First-principles data

At the r²SCAN level, Cu4AgAl5 (space group P4/mmm) shows a formation enthalpy of -0.13 eV atom⁻¹.

According to r2SCAN+rVV10, KAmAsS$_4$ (space group P2$_1$/m, #11) has a formation enthalpy of -1.11 eV atom⁻¹.

At the r²SCAN level, Na$_4$Nb$_2$S$_{11}$ (space group C2, #5) shows a formation enthalpy of -0.93 eV atom⁻¹.

According to r2SCAN+rVV10, RbPrZnS$_3$ (space group Cmcm, #63) has a formation enthalpy of -1.71 eV atom⁻¹.

At the r²SCAN level, LaNiPtSb2 (space group P4/nmm) shows a formation enthalpy of -0.86 eV atom⁻¹.

At the HSE06+D3(BJ) level, ordered GaTe0.25Se0.25S0.5 (space group R3m) shows a formation enthalpy of -0.64 eV atom⁻¹.

At the revTPSS level, CaCu5-type LaCo$_5$ shows a formation enthalpy of 0.06 eV atom⁻¹.

According to r2SCAN+rVV10, C$_4$H$_5$N$_3$I$_2$ (space group P-1, #2) has a formation enthalpy of 0.11 eV atom⁻¹.

At the r²SCAN level, TaRe (space group Pm-3m, #221) shows a formation enthalpy of -0.51 eV atom⁻¹.

At the r²SCAN level, Ho$_3$FeB$_7$ (space group Cmcm, #63) shows a formation enthalpy of -0.65 eV atom⁻¹.

According to r2SCAN+U, KCuPO$_4$·H$_2$O (space group P2$_1$/c, #14) has a formation enthalpy of -1.80 eV atom⁻¹.

According to r²SCAN, CoRh$_5$S$_8$ (space group F-43m, #216) has a formation enthalpy of -0.57 eV atom⁻¹.

At the r²SCAN level, Ag$_2$HgSiSeTe$_3$ (space group Cm, #8) shows a formation enthalpy of -0.18 eV atom⁻¹.

According to optB88-vdW, V$_2$Cr$_2$C$_3$ (space group C2/m, #12) (remark: doubtful: it includes the strain energy of another functional's geometry) has a formation enthalpy of -0.36 eV atom⁻¹.

According to MS-PBEl, SrPdCu$_4$ (space group P-6m2, #187) (remark: doubtful: it includes the strain energy of another functional's geometry) has a formation enthalpy of -0.17 eV atom⁻¹.

At the HSE06 level, MgAg$_2$SbS$_4$ (space group I-42m, #121) shows a formation enthalpy of -0.44 eV atom⁻¹.

According to r²SCAN, CuGaTe$_2$ (space group P-4m2, #115) has a formation enthalpy of -0.34 eV atom⁻¹. In the lab, CuGaTe2 (I-42d) shows a formation enthalpy of -168.2 kJ/mol.

At the HSE06 level, AgAlP$_2$Se$_3$S$_3$ (space group P-3, #147) shows a formation enthalpy of -0.45 eV atom⁻¹.

At the r2SCAN+U+rVV10 level, FeAl$_2$I$_8$ (space group C2/m, #12) shows a formation enthalpy of -0.66 eV atom⁻¹.

According to r²SCAN, SrP8N14 (space group Cmcm) has a formation enthalpy of -0.68 eV atom⁻¹.

At the r2SCAN+rVV10 level, BaZn$_3$Si (space group P4/nmm, #129) shows a formation enthalpy of -0.18 eV atom⁻¹.

According to r²SCAN, VPd$_6$Sn (space group P4/mmm, #123) has a formation enthalpy of -0.39 eV atom⁻¹.

According to r²SCAN, Ca8Mg (space group I4/mmm) has a formation enthalpy of 0.00 eV atom⁻¹.

At the r²SCAN level, Sc$_3$MoN$_5$ (space group Pnma, #62) shows a formation enthalpy of -1.45 eV atom⁻¹.

According to OFR2, SrCaMg$_2$Zn$_2$Ge$_4$ (space group C222, #21) (remark: doubtful: it includes the strain energy of another functional's geometry) has a formation enthalpy of -0.42 eV atom⁻¹.

According to r²SCAN, Ni$_2$AuSe$_3$ (space group P-3m1, #164) has a formation enthalpy of -0.24 eV atom⁻¹.

According to r²SCAN, ordered Cu$_4$Te$_{0.5}$S$_{2.5}$ (space group F-43m, #216) has a formation enthalpy of -0.17 eV atom⁻¹.

According to r²SCAN, MgHfZrPd (space group P4mm, #99) has a formation enthalpy of -0.42 eV atom⁻¹.

According to HSE06, BeZnGe$_2$Sb$_4$ (space group I-42m, #121) has a formation enthalpy of -0.02 eV atom⁻¹.

According to r2SCAN+rVV10, Rb$_3$NdAc$_2$Te$_6$ (space group C2/m, #12) has a formation enthalpy of -1.73 eV atom⁻¹.

At the PBEsol level, Na2CuPS4 (space group I-42m) shows a formation enthalpy of -0.61 eV atom⁻¹.

According to MS0, Rb$_2$ThAu$_2$Te$_4$ (space group C2/m, #12) (remark: doubtful: it relaxed to a cell whose proportions differ from the given one's by over 8%) has a formation enthalpy of -0.97 eV atom⁻¹.